Task: estimate the DFT-PBEsol result for PbSi5C6 [Pmm2].
Answer: lowest Γ-point phonon frequency excluding acoustic modes (imaginary reported as negative) 108.3 cm⁻¹, coefficient of linear expansion at 300 K averaged over the three principal axes 2.774 ppm/K, Grüneisen parameter at 300 K 0.753, constant-pressure heat capacity at 300 K 178.9 J/(mol K) and standard entropy at 298.15 K 139.6 J/(mol K)